LDA predicts that copper monoxide (CuO) (space group P4/nmm) has a volume of the unit cell of 41.99 Å³ and a number of formula units Z of 2.

r2SCANh predicts that LuGaO3 (lutetium gallium oxide) (space group P21/c) has a volume of the unit cell of 530.8 Å³ and a number of atoms in the cell of 40.

PET-OMAD-S (machine-learned potential) predicts that B2Al4P3As3 (space group P3m1) has a volume of the unit cell of 221.8 Å³ and a number of formula units Z of 1.

HSE03 predicts that the Ti-Mo-Pt compound Ti4MoPt (space group P4/mmm) has a volume of the unit cell (6 atoms) of 95.42 Å³.

r2SCAN+rVV10 gives BePO2N (space group Cc) a volume of the unit cell (20 atoms) of 201.0 Å³.

r2SCAN predicts that Ra2NaO6Br (space group Fm-3m) has a volume of the unit cell (40 atoms) of 583.8 Å³.

HSE06+D3 predicts that K2ZrO3 (space group Cmc21) has a volume of the unit cell of 410.6 Å³ and a number of atoms in the cell of 24.

r2SCAN gives SmOsSi3 (samarium osmium silicide) (space group I4mm) a volume of the unit cell (Z = 2) of 176.0 Å³ and a volume per atom of 17.60 Å³.

r2SCAN gives barium digermanate (BaGe2O5) (space group Cmce) a volume of the unit cell of 786.6 Å³, a number of atoms in the cell of 64 and a volume per atom of 12.29 Å³.

r2SCAN predicts that TlSbSe2 (space group P21/m) has a volume of the unit cell (Z = 2) of 233.4 Å³.

MACE-MPA-0 (machine-learned potential) gives the Pt-Cu-Ag compound PtCu3Ag2 (space group P-3m1) a volume of the unit cell (6 atoms) of 88.53 Å³.

r2SCAN predicts that the Pd-In-Sn compound Pd6InSn (space group P4/mmm) has a volume of the unit cell (Z = 1) of 128.0 Å³.

PBEsol predicts that Al2Ga2SbAs3 (space group Amm2) has a volume of the unit cell of 387.8 Å³ and a number of formula units Z of 2.

HSE06 gives the Er-Zr-Co compound ErZrCo2 (space group Fm-3m) a volume of the unit cell of 289.5 Å³, a number of formula units Z of 4 and a volume per atom of 18.10 Å³.

r2SCAN gives KCu7CdO8Se2Cl9 (space group C2/m) a volume of the unit cell (112 atoms) of 2082 Å³ and a volume per atom of 18.59 Å³.

LDA gives Sc2AsSe (space group C2/m) a volume of the unit cell (Z = 2) of 153.4 Å³.

PBEsol predicts that the Ru-Co-Cu compound RuCo2Cu (space group Imm2) has a volume of the unit cell of 91.44 Å³ and a number of formula units Z of 2.

r2SCAN predicts that the Fe-Pd-Au compound FePd6Au (space group P4/mmm) has a volume of the unit cell (8 atoms) of 119.7 Å³.

r2SCAN predicts that Ge9Sn (space group I-4) has a volume of the unit cell of 479.1 Å³, a number of atoms in the cell of 20 and a volume per atom of 23.96 Å³.

r2SCAN gives the Nb-V-Mo compound Nb2VMo (space group P4/mmm) a volume of the unit cell of 64.76 Å³ and a number of formula units Z of 1.

PW91 predicts that L12 AgPt3 (space group Pm-3m) has a volume of the unit cell of 64.15 Å³ and a number of atoms in the cell of 4.

PET-OMAD-S (machine-learned potential) predicts that AlIn5As2P4 (space group P1) has a volume of the unit cell of 304.6 Å³ and a number of atoms in the cell of 12.

r2SCAN+D3(BJ)-ATM predicts that Ti6N2O (space group P-31m) has a volume of the unit cell (9 atoms) of 109.2 Å³.

r2SCAN gives ZnCo3Ge2 (space group P6/mmm) a volume of the unit cell of 82.02 Å³ and a number of formula units Z of 1.